When Hg3S2Se (space group Immm, #71) (in the Cd3S2Se lattice) is calculated with HSE06, the minimum optical phonon frequency ω_min at the Γ point (imaginary modes negative) is -81.94 cm-1.
We ran r²SCAN on CoPt3Cu2 (space group Cmmm, #65) and found that its ⟨V_Bader⟩(Co) is 9.8 Å3, its ⟨V_Bader⟩(Pt) is 16.9 Å3 and its ⟨V_Bader⟩(Cu) is 10.2 Å3.
When Sc2NbRu5Si2 (space group P4/mbm, #127) is calculated with r²SCAN, the bulk modulus B is 212 GPa.
When YPd2Al3 (space group P6/mmm, #191) ((10-10)-plane biaxial strain: +1.5%) is calculated with v2-sregTM, the average DOS within approximately ±0.2 eV of the Fermi level is 0.422 states/eV per atom.